Calculations on chalcopyrite MgSiAs2 in I-42d (light: lamp, lifetime: 1, gap: HSE06, bands: semilocal) with a photovoltaic cell's simulation (drift-diffusion, with HSE06's gap and AMSET on r²SCAN's bands) yield a η_cell under lamp irradiation of 3.7 %, an open-circuit voltage under lamp illumination of 0.71 V, a short-circuit current per unit incident power under lamp illumination of 72 mA/W and a J–V curve fill factor under lamp irradiation of 72 %.